## LiY in Cmcm, No. 63
DFT-r2SCAN results
average volume per atom: 27.3 Å³ per atom

## CoNi2Se4 in C2/m, No. 12
DFT-PBEsol results
mean density of states in a window of roughly ±0.2 eV centred on E_F: 0.628 states/eV per atom

## BaPtGeSi2 in I4mm, No. 107
DFT-r2SCAN results
maximum ρλ over the transport axes: 25.4 ×10⁻¹⁶ Ω m²

## anatase TiO2 in I41/amd, (101) surface, on: cation
r²SCAN+U results
E_ad of H2O on a metal(loid) cation: -0.88 eV
E_ad of NH3 on a metal(loid) cation: -1.05 eV
relative energy of adsorption ΔE_ad(H2O) − ΔE_ad(NH3) at a surface metal or metalloid ion: 0.17 eV

## MnNbO4 in Pm
DFT-HSE06 results
maximum magnitude of the atomic-sphere moment μ(Mn): 3.30 μ_B

## TiTaB in Cmcm, No. 63
DFT-r2SCAN results
unscreened Drude ħω_p: 4.30 eV
smallest principal value of unscreened ħω_p: 3.09 eV
lowest-energy plasmon: 20.96 eV
opaque-surface solar absorptance α_sol: 48 %
fraction of daylight transmitted by a 10-nm-thick film: 26 %
width of the energy range where the principal components of Re ε differ in sign: 0.00 eV

## VP2 (vanadium diphosphide) in C2/m, No. 12
DFT-r2SCAN results
average volume per atom: 13.6 Å³ per atom

## Sc5Zn2Sn in I4/mcm, No. 140
DFT-r2SCAN results
width of the energy range where the principal components of Re ε differ in sign: 0.00 eV
average interband ε₂ between 800 and 2500 nm: 42

## fibrous red phosphorus in P-1, No. 2, Si substitutional, Wyckoff position 2i (0.08, 0.42, 0.07)
DFT-HSE06 results
(0/+) charge transition level above the VBM: 0.91 eV
(0/+) charge transition level below the CBM: 1.43 eV
(-/0) charge transition level above the VBM: 1.29 eV
(-/0) charge transition level below the CBM: 1.05 eV

## wurtzite zinc sulphide in P63mc, No. 186, ε_biax = -1% in the (10-10) plane
M06-2X results
theoretical direct band gap: 6.223 eV
experiment: unstrained ZnS (2H, P63mc): band gap 3.91 eV (2 K, gap at Gamma)

## Mg2CdZnTe4 in Cm, +1.5% uniaxial strain along [010], other dimensions held
DFT-PBEsol results
wavenumber of the lowest-lying optical phonon at the Brillouin zone centre (negative if imaginary): 34.02 cm^-1
ε_∞ (isotropic average): 7.024
long-wavelength refractive index n_∞ averaged over polarisation directions: 2.650

## TaAlGe in C2/c
DFT-r2SCAN results
Al–Al nearest-neighbor distance: 2.62 Å
closest Ta–Ge contact distance: 2.64 Å